DFT results

compound, space group, method, magnetic moment per atom [μ_B/atom]
ScRh2Zn3, P-3m1, r2SCAN, 0.00
zinc-blende FeN, F-43m, PBEsol, 0.00